RhSbAs in P2₁/c, monoclinic, carbon incorporated on the arsenic sublattice (CAs) by r2SCAN with HSE06 band edges → (+/-) CTL above the VBM 0.20 eV, (+/-) CTL below the CBM 0.39 eV
HfKS₂F in P2₁/m, monoclinic, native sulfur interstitial (Sᵢ) by HSE06 → (2+/0) CTL above the VBM 0.50 eV, (2+/0) CTL below the CBM 2.25 eV
dilithium naphthalenedicarboxylate in P2₁/c, monoclinic, fluorine incorporated on the oxygen sublattice (FO), site 4e at 0.1 0.67 0.57 by HSE06 (remark: further charges may be stable) → (+/0) CTL above the VBM 1.99 eV, (+/0) CTL below the CBM 1.27 eV
VCu₃Te₃S in R3m, rhombohedral, promethium incorporated on the copper sublattice (Pm_Cu) by r2SCAN with HSE06 band edges (remark: further charges may be stable; 4f levels left out) → (2+/+) CTL above the VBM 0.01 eV, (2+/+) CTL below the CBM 1.04 eV
IGZO in P2/m, monoclinic, tungsten incorporated on the indium sublattice next to a hydrogen interstitial (W_In–Hᵢ), an ordered alloy by PBE0 → (3+/2+) CTL above the VBM 2.80 eV
ErBi2O4Cl in P4/mmm, Bi vacancy by r2SCAN with HSE06 band edges (remark: further charges may be stable; 4f levels left out) → (2-/3-) CTL above the VBM 1.13 eV, (2-/3-) CTL below the CBM 1.32 eV
tetragonal zinc orthotitanate, native zinc interstitial (Znᵢ) by r2SCAN with HSE06 band edges (remark: further charges may be stable) → (2+/+) CTL above the VBM 3.45 eV, (2+/+) CTL below the CBM 0.71 eV
MgBaAsF in P4/nmm, tetragonal, missing magnesium atom (VMg) by HSE06 → (0/2-) CTL above the VBM 0.55 eV, (0/2-) CTL below the CBM 1.65 eV
MgCd3O4 in Pmmm, Li on Mg's site by HSE06 (remark: further charges may be stable) → (+/-) CTL above the VBM 0.03 eV, (+/-) CTL below the CBM 1.25 eV
ordered Mg₀.₅Zn₀.₅O in Pmc2₁, orthorhombic, aluminum incorporated on the magnesium sublattice (AlMg) by DD-RSH-CAM (remark: further charges may be stable) → (+/0) CTL above the VBM 5.66 eV, (+/0) CTL below the CBM 0.08 eV
ordered ZnTe₀.₈S₀.₂ in Imm2, orthorhombic, iron incorporated on the zinc sublattice (FeZn), site 2a at 0 0 0 by r2SCAN+rVV10 with HSE06 band edges → (+/0) CTL above the VBM 0.04 eV, (+/0) CTL below the CBM 1.93 eV, (0/-) CTL above the VBM 1.52 eV, (0/-) CTL below the CBM 0.45 eV
SbAsTeSe₂ in R3m, rhombohedral, tin incorporated on the arsenic sublattice (SnAs) by DD-RSH-CAM (remark: further charges may be stable) → (+/-) CTL above the VBM 0.16 eV, (+/-) CTL below the CBM 0.18 eV